With PBE+U, we obtain for Ba4Fe2O7 (P21/c) a conventional cell volume (26 atoms) of 440.7 Å³.

Calculations on CaSn(CO₃)₂ (P2₁/c, #14) with r²SCAN yield a conventional cell volume (Z = 4) of 490.4 Å³.